Calculated properties

With the Bethe-Salpeter equation (on r2SCAN's bands), we obtain for Cs2LiCoH6 (P-3m1) a Bethe-Salpeter binding energy E_b of the first singlet exciton of 2.130 eV, a first bright exciton energy above S_1 of 1620 meV, an energy of the first non-dark singlet exciton relative to the lowest singlet of 1620 meV, a first bright exciton's total oscillator strength of 0.14 per nm³, an oscillator strength f of the lowest-energy bright exciton, maximized over light polarization of 0.4 per nm³ and an exciton singlet–triplet splitting of 471.7 meV.

With the Bethe-Salpeter equation (on r2SCAN's bands), we obtain for Sr2NiTiO5 (P4/mmm) a Bethe-Salpeter binding energy E_b of the first singlet exciton of 0.718 eV, an energy of the first non-dark singlet exciton relative to the lowest singlet of 718 meV and an exciton singlet–triplet splitting of 676.5 meV.